## interface between Ir(001) and Hf-ended orthorhombic perovskite-type SrHfO₃(010)
r2SCAN+rVV10 with HSE06 band edges results
Φ_Bn: 3.08 eV

## YCoSi (Pnma)
r²SCAN results
average volume per atom: 16.8 Å^3/atom

## SbF4 (P21/c)
r2SCAN+rVV10 results
shortest Sb–F bond length: 1.86 angstrom

## protactinium(V) oxide (C2/c)
r2SCAN shifted to the HSE06 gap + SOC results
refractive index n in the crystallographic c direction at λ = 589 nm: 1.98
refractive index for 589 nm light polarised parallel to the b-axis: 2.04
refractive index at 589 nm normal to the bc plane: 2.09

## Al₄NiZn (I4₁/amd)
PBEsol results
electronic density of states near the Fermi level (within about 0.4 eV): 0.309 states/eV per atom
G_VRH: 53.13 GPa
Young's modulus (Voigt–Reuss–Hill average): 135.2 GPa
single-crystal elastic constant C11: 144.4 GPa
single-crystal elastic constant C12: 78.48 GPa
single-crystal elastic constant C13: 67.85 GPa

## GdIPo (Pmmn)
r2SCAN+rVV10 results
mean net atomic charge of Gd from Bader analysis: 1.75 e
mean net atomic charge of Po from Bader analysis: -1.10 e
mean net atomic charge of I from Bader analysis: -0.65 e

## CaNi₂PSi (P4/nmm)
r²SCAN results
Ca 3d PDOS at E_F (states/eV/Ca atom): 0.31
Ni 3d PDOS at E_F (states/eV/Ni atom): 0.65
Si 3p PDOS at E_F (states/eV/Si atom): 0.27
P 3p PDOS at E_F (states/eV/P atom): 0.49

## wurtz-stannite AgCd₂GaS₄, 2p core orbital of sulfur, reference: 2H-TaS2, in space group 194
r²SCAN results
E_B referred to the valence-band maximum (VBM): 160.99 eV
chemical shift of the core level: 0.18 eV
ΔBE (initial-state contribution): -0.41 eV
final-state screening contribution to the chemical shift: 0.59 eV